DFT results

According to r²SCAN+rVV10, InBrCl2 [P-1] has an in-plane conduction-band effective mass of 0.52 m0, an electron DOS mass m_de of 0.50 m0, an effective DOS N_c (T = 300 K) of 8.9e+18 cm⁻³, an energy separation between the two lowest conduction bands of 0.65 eV, an effective mass (holes) of 3.3 m0 and an in-plane hole effective mass of 4.5 m0.